Calculated properties

Calculations on Br6 H16 Hg1 N4 (P4/mnc) with r2SCAN+rVV10 shifted to the HSE06 gap yield an onset of direct absorption at 1 per μm of 3.55 eV, a theoretical onset above band gap of 0.32 eV, an onset of direct absorption at 10 per μm of 3.99 eV, a direct absorption at 589 nm of 0.00 per μm and an efficiency of an ideal solar cell 0.5 μm thick by direct absorption of 1.1 %. Calculations on Ba3 Sn1 Te4 (P4/mmm) with r2SCAN+rVV10 yield a distance to the next valence band of 0.68 eV. Calculations on Mg3Ag4Al (I4/mmm) with DFT (r2SCAN) yield a unscreened plasma energy of free electrons of 7.08 eV, a least unscreened plasma energy over polarisations of 6.18 eV, a lowest plasmon of 8.81 eV, a plasmonic quality −ε1/ε2 at 633 nm of 0.08, a sunlight absorbed by an opaque piece of 25 % and a daylight through a 10 nm film of 15 %. Calculations on Na2Ba2YB3N6 (Fmmm) with hybrid DFT (HSE06) yield a volume of 15.3 Å³/atom. Calculations on Rh1 Sr1 Zn11 (C2/m) with DFT (r2SCAN) yield a shear modulus of 33.0 GPa, a Young's modulus of 87.3 GPa, a Poisson ratio of 0.32, a density of 7.33 g/cm³, a hydrostatic bulk modulus of 83.0 GPa and a universal anisotropy index of 1.6. Calculations on a film of TaN (10-10) (P-6m2) on cubic CdS (100) with r2SCAN+rVV10 yield a shortest distance across of 2.35 Å and an interface dipole of 0.03 eV. With r2SCAN+rVV10, we obtain for C₃H₆N₈ (P-1) an energy above hull of 246 meV/atom, a cohesive energy of 4.41 eV/atom and a density of 1.83 g/cm³. With DFT (r2SCAN), we obtain for Ru1 Sn1 Y1 (P-62m) a volume of 21.0 Å³/atom. With r2SCAN+rVV10 with HSE06 band edges, we obtain for cubic FeRh (110) on top of tetragonal MgF₂ (110) (remark: this method failed a lab check: a barrier's change between two metals on one substrate) an electron barrier of 2.78 eV and a hole barrier of 6.86 eV. Calculations on RuOF2 (Immm) with hybrid DFT (HSE06) yield a theoretical band gap of 2.22 eV. Calculations on La1 Mg12 (I4/mmm) with DFT (r2SCAN) (remark: metallic, and in good metals electrons carry most of the heat) yield a bulk over shear modulus of 1.30, a longitudinal sound speed of 5.98 km/s, a transverse sound speed of 3.69 km/s, a mean sound speed of 4.07 km/s, a Debye temperature of 419 K and a minimum lattice thermal conductivity of 0.89 W/(m K). With r2SCAN with HSE06 band edges, we obtain for Se vacancy in Zn3Se2S (Cc) (site 4a at 0.38 0.25 0.63) (remark: further charges may be stable) a transition level above valence band (+2/0) of 1.42 eV and a transition level below conduction band (+2/0) of 1.25 eV. With r2SCAN+rVV10, we obtain for CsSrSmBr6 (P-31c) (remark: 4f levels left out) an energy above hull of 63 meV/atom and a density of 3.74 g/cm³. With r2SCAN with HSE06's shift, we obtain for melt-quenched amorphous B₄₉C₂₄H₁₇N₁₀ (density 2.634 g/cm³) (remark: a learned potential made the glass; this method failed a lab check: refractive index) a refractive index at 633 nm of 2.854. Calculations on In1 Mo6 S4 Se4 (P1) with DFT (r2SCAN) yield a mean Bader basin volume (In) of 19.9 Å³, a mean Bader basin volume (Mo) of 13.7 Å³, a mean Bader basin volume (Se) of 26.4 Å³ and a mean Bader basin volume (S) of 23.6 Å³. With r2SCAN with HSE06 band edges, we obtain for a K_{Ba} center in Ba3 O7 Sr4 (Immm) (lattice site 4i, frac. coords [0, 0, 0.15]) (remark: further charges may be stable) a unpaired electrons (charge 0) of 1 and a unpaired electrons (charge -1) of 0.00. With DFT (r2SCAN), we obtain for Ca2 Pa1 S6 Sc1 (P2₁/c) a nearest neighbours (Sc–S) of 2.56 Å, a nearest neighbours (Pa–S) of 2.62 Å and a nearest neighbours (Ca–S) of 2.84 Å. With r2SCAN+U, we obtain for Ba1 F4 V1 (Cmcm) a mean electron effective mass of 0.58 m_e. With DFT (r2SCAN), we obtain for ordered CaPd₂Sn₀.₅Si₁.₅ (P-4m2) a width of hyperbolic range of 0.00 eV and a mean interband ε2 from 800 to 2500 nm of 37. Calculations on Ba3AgBi2O9 (P-3m1) with DFT (r2SCAN) yield an interband ε2 (3 eV) of 3.8 and an interband ε2 (5 eV) of 1.0. Calculations on Ag1 La1 Pt4 (F-43m) with DFT (r2SCAN) yield a bulk modulus of 170 GPa. With DFT (r2SCAN), we obtain for Au5 Mn2 (C2/m) a shear modulus of 39 GPa and a Young's modulus of 107 GPa. With r2SCAN+rVV10, we obtain for Cl4 Cs2 I2 Ta1 (I4/mmm) a magnetisation of 0.038 T. Calculations on PbTe (lead monotelluride) (P6₃/mmc) with r2SCAN+rVV10 yield a formation energy of -0.38 eV/atom. Measurements on PbTe (Fm-3m) find a formation enthalpy of -70.7 kJ/mol (298 K). Calculations on SnAu2SbBi2 (Cm) (at 4 GPa) with hybrid DFT (HSE06) (remark: doubtful: it relaxed to a cell whose proportions differ from the given one's by over 8%) yield a theoretical band gap of 0.00 eV. Calculations on the B_{Al}–B_{Al} complex in w-aluminium nitride with hybrid DFT (HSE06) (remark: shallow levels aren't counted) yield a highest stable charge of 1 e. With DFT (r2SCAN), we obtain for Ti1 W2 (Fmmm) a states at the Fermi level per eV per atom of its element (Ti 3d) of 1.09 and a states at the Fermi level per eV per atom of its element (W 5d) of 0.50. Calculations on Ag5 Au1 Sn1 (C2/c) with DFT (r2SCAN) yield a states at the Fermi level per eV per atom of its element (Ag 4d) of 0.046, a states at the Fermi level per eV per atom of its element (Au 5d) of 0.059, a states at the Fermi level per eV per atom of its element (Sn 5s) of 0.097 and a states at the Fermi level per eV per atom of its element (Sn 5p) of 0.59. Calculations on Mn4CuZnC2 (P-6m2) with r2SCAN+SOC yield a magnetic anisotropy constant of 1.10 MJ/m³, a magnetic anisotropy energy of 0.15 meV per magnetic atom, a magnetic anisotropy field of 2.0 T, a magnetic hardness parameter of 0.87, a bound on the energy product of 366 kJ/m³ and a spin magnetisation of 1.36 T. With DFT-PBEsol, we obtain for B1 Co6 Ti2 (Fm-3m) (remark: without LO-TO splitting) a highest zone-center phonon frequency of 727 cm-1. With DFT (r2SCAN), we obtain for Co3 Ni4 V1 (I4/mmm) an absorption of a small sphere in water (400 to 700 nm) of 8.3 μm²/μm³ and an absorption of a small sphere in water (700 to 1350 nm) of 2.3 μm²/μm³. Calculations on Mn1 Ni3 (Pmmm) with DFT (r2SCAN) yield a resistivity times mean free path along worst axis of 11.7 ×10⁻¹⁶ Ω m² and a spin polarisation of current of 58 %.